Within DFT-r2SCAN, Hf3S6Sc (C2/m, no. 12) is found to have a spectral reflectance R(λ) at 450 nm of 21 %, a spectral reflectance R(λ) at 550 nm of 13 %, a spectral reflectance R(λ) at 633 nm of 26 % and a spectral reflectance R(λ) at 650 nm of 33 %.
B2Ni7Sc3 (P63/mmc, no. 194) was studied in DFT-r2SCAN, where its 400–700 nm absorption cross section per volume of a sphere in water in the small-particle limit equals 17 μm²/μm³ and its 700–1350 nm absorption cross section per volume of a sphere in water in the small-particle limit equals 4.0 μm²/μm³.
Cu4Ag (I4/m) was studied in DFT-r2SCAN, where its shear modulus equals 41 GPa and its elastic modulus equals 112 GPa.
Within r2SCAN with HSE06 band edges, a K-for-Ba substitution (K_Ba) in Ba2CaO6W (I4/m, no. 87) (growth conditions most conducive to defect formation) is found to have a formation energy (E_F = E_g/2) of -0.07 eV.